tetragonal Sr2TiO4(001)/orthorhombic ZrGeTe4(010) by r2SCAN+rVV10 => W_sep 0.302 J/m^2, shortest interatomic distance across the interface 2.84 angstrom, interface dipole -1.18 eV
P63/mmc Al5C3N(0001) on P42/mnm MnF2(101) by r2SCAN+rVV10 => W_sep 1.05 J/m^2, shortest interatomic distance across the interface 1.86 angstrom, interface dipole -0.685 eV